## film of L12 NbRh3 (100) on tetragonal Cu2ZnSnSe4 (100)
r2SCAN+rVV10 results
minimum atom–atom distance between film and substrate: 2.45 angstrom
interfacial dipole energy: -0.75 eV

## P-3m1 ZrTe2(0001) on P4/mmm TlAlF4(001)
r2SCAN+rVV10 results
minimum atom–atom distance between film and substrate: 3.61 angstrom
interfacial dipole energy: 0.0696 eV

## film of trigonal Ag2F (10-10) on defect chalcopyrite ZnIn2Se4 (100)
r2SCAN+rVV10 results
minimum atom–atom distance between film and substrate: 1.90 angstrom
interfacial dipole energy: -0.578 eV

## film of rhombohedral SrSn2As2 (0001) on tetragonal Zr3GeO8 (001)
r2SCAN+rVV10 results
minimum atom–atom distance between film and substrate: 3.05 angstrom
interfacial dipole energy: -0.48 eV

## film of tetragonal W5Si3 (110) on trigonal ZrSe2 (0001)
r2SCAN+rVV10 results
minimum atom–atom distance between film and substrate: 2.55 angstrom
interfacial dipole energy: -0.54 eV

## film of Heusler Co2FeSi (110) on tetragonal HgCdTe2 (100) [zincblende (110)]
r2SCAN+rVV10 results
minimum atom–atom distance between film and substrate: 2.52 angstrom
interfacial dipole energy: 0.51 eV

## Pm-3m TmIn3(110) on Fd-3m Bi2Sn2O7(110)
r2SCAN+rVV10 results
minimum atom–atom distance between film and substrate: 2.02 angstrom
interfacial dipole energy: -0.64 eV

## film of rhombohedral Pt2Te3 (0001) on rock-salt MgO (100)
r2SCAN+rVV10 results
minimum atom–atom distance between film and substrate: 3.27 angstrom
interfacial dipole energy: 0.49 eV

## film of hexagonal Be (0001) on orthorhombic BiInO3 (110)
r2SCAN+rVV10 results
minimum atom–atom distance between film and substrate: 1.53 angstrom
interfacial dipole energy: 1.22 eV

## film of bcc V (110) on hexagonal PbI2 (0001) [4H polytype]
r2SCAN+rVV10 results
minimum atom–atom distance between film and substrate: 2.62 angstrom
interfacial dipole energy: 0.194 eV

## film of L12 HfIr3 (110) on tetragonal ZnGeAs2 (110)
r2SCAN+rVV10 results
minimum atom–atom distance between film and substrate: 2.36 angstrom
interfacial dipole energy: -0.12 eV

## Cmcm Pd3Te2(110) on Fm-3m CeO2(111)
r2SCAN+rVV10 results
minimum atom–atom distance between film and substrate: 2.21 angstrom
interfacial dipole energy: 0.425 eV

## Fd-3m LiZn(100) on P63mc AlN(10-10)
r2SCAN+rVV10 results
minimum atom–atom distance between film and substrate: 1.97 angstrom
interfacial dipole energy: -0.561 eV

## film of L10 NbIr (101) on tetragonal Bi2O2Te (112)
r2SCAN+rVV10 results
minimum atom–atom distance between film and substrate: 1.92 angstrom

## film of tetragonal TaP (101) on hexagonal AlN (10-10)
r2SCAN+rVV10 results
minimum atom–atom distance between film and substrate: 1.83 angstrom
interfacial dipole energy: 1.23 eV

## film of B2 ErMg (100) on monoclinic La2Si2O7 (011)
r2SCAN+rVV10 results
minimum atom–atom distance between film and substrate: 2.19 angstrom
interfacial dipole energy: 3.15 eV